Calculated properties

| formula | space group | method | result | experimental value |
|---|---|---|---|---|
| Zr4CN3 | #65 | r2SCAN | lowest q = 0 optical phonon frequency ν_opt (minus sign if imaginary) 144.7 cm⁻¹; isotropically averaged linear thermal expansion coefficient (TEC) at 300 K 6.113 ppm/K; thermodynamic Grüneisen parameter γth at 300 K 1.764; molar heat capacity at constant pressure and 300 K 158.72 J/(mol K); entropy at 298.15 K 146.00 J/(mol K) | - |
| BaCuAs | P63/mmc | PBEsol | lowest q = 0 optical phonon frequency ν_opt (minus sign if imaginary) 70.99 cm⁻¹; isotropically averaged linear thermal expansion coefficient (TEC) at 300 K 13.98 ppm/K; thermodynamic Grüneisen parameter γth at 300 K 1.488; molar heat capacity at constant pressure and 300 K 74.28 J/(mol K); entropy at 298.15 K 123.54 J/(mol K) | - |
| Ti3Te | #223 | PBEsol | lowest q = 0 optical phonon frequency ν_opt (minus sign if imaginary) 103.5 cm⁻¹; isotropically averaged linear thermal expansion coefficient (TEC) at 300 K 10.71 ppm/K; thermodynamic Grüneisen parameter γth at 300 K 1.723; molar heat capacity at constant pressure and 300 K 99.36 J/(mol K); entropy at 298.15 K 130.32 J/(mol K) | - |
| Rb2HgSnTe4 | #121 | PBEsol | lowest q = 0 optical phonon frequency ν_opt (minus sign if imaginary) 26.86 cm⁻¹; isotropically averaged linear thermal expansion coefficient (TEC) at 300 K 28.61 ppm/K; α⊥c(300 K) 32.73 ppm/K; CTE ∥ c at 300 K 20.37 ppm/K; thermodynamic Grüneisen parameter γth at 300 K 1.288; molar heat capacity at constant pressure and 300 K 202.72 J/(mol K) | - |
| GaAl2P2As | #44 | PET-OMAD-S (machine-learned potential) | lowest q = 0 optical phonon frequency ν_opt (minus sign if imaginary) 87.32 cm⁻¹; isotropically averaged linear thermal expansion coefficient (TEC) at 300 K 3.051 ppm/K; thermodynamic Grüneisen parameter γth at 300 K 0.411; molar heat capacity at constant pressure and 300 K 129.84 J/(mol K); entropy at 298.15 K 155.46 J/(mol K) | - |
| IrPd | #187 | PET-OMAD-S (machine-learned potential) | lowest q = 0 optical phonon frequency ν_opt (minus sign if imaginary) 101.0 cm⁻¹; isotropically averaged linear thermal expansion coefficient (TEC) at 300 K 7.950 ppm/K; α⊥c(300 K) 2.024 ppm/K; CTE ∥ c at 300 K 19.80 ppm/K; thermodynamic Grüneisen parameter γth at 300 K 2.439; molar heat capacity at constant pressure and 300 K 48.64 J/(mol K) | - |
| tetragonal MgH2 | - | PET-OMAD-S (machine-learned potential) | lowest q = 0 optical phonon frequency ν_opt (minus sign if imaginary) 176.8 cm⁻¹; isotropically averaged linear thermal expansion coefficient (TEC) at 300 K 7.066 ppm/K; α⊥c(300 K) 5.197 ppm/K; CTE ∥ c at 300 K 10.80 ppm/K; thermodynamic Grüneisen parameter γth at 300 K 0.559; molar heat capacity at constant pressure and 300 K 36.00 J/(mol K) | heat capacity 35.4 J/(mol K) (single crystal, 298 K) |
| TaAl | #187 | PBEsol | lowest q = 0 optical phonon frequency ν_opt (minus sign if imaginary) 173.7 cm⁻¹; isotropically averaged linear thermal expansion coefficient (TEC) at 300 K 6.802 ppm/K; α⊥c(300 K) 7.249 ppm/K; CTE ∥ c at 300 K 5.909 ppm/K; thermodynamic Grüneisen parameter γth at 300 K 1.457; molar heat capacity at constant pressure and 300 K 46.90 J/(mol K) | TaAl (phase not stated): linear thermal expansion coefficient 11.43 10⁻⁶/K |